| compound | space group | method | result |
|---|---|---|---|
| Tl-2201 (Tl-2201) | I4/mmm, No. 139 | DFT-LDA | cell volume 332.7 Å³; number of formula units Z 2; volume per atom 15.12 Å³ |
| tetragonal Ga2TeSe2 | I41md, No. 109 | DFT (PBE) | unit cell volume (Z = 4) 609.2 Å³ |
| Zr2AuAl3 | R-3m | DFT (PBEsol) | unit-cell volume (hexagonal axes) 312.7 Å³; number of formula units Z 3 |
| tetragonal ordered InP0.5As0.5 | P-4m2, No. 115 | r2SCAN meta-GGA | volume of the unit cell 108.3 Å³; number of atoms in the cell 4 |
| monoclinic PbGe2Se3 | P21/m, No. 11 | PET-OMat-S (machine-learned potential) | unit cell volume (12 atoms) 325.5 Å³ |
| CaS2O6 | R3 | HSE06+D3(BJ) | cell volume V (hexagonal axes) 449.3 Å³; number of atoms in the cell 27; volume per atom 16.64 Å³ |
| triclinic LaWO3N | P1, No. 1 | r2SCAN+rVV10 | volume of the conventional unit cell (Z = 2) 169.8 Å³ |
| rhombohedral MgAl2SiO6 | R3, No. 146 | r2SCAN meta-GGA | cell volume (hexagonal axes) 254.7 Å³; number of formula units Z 3 |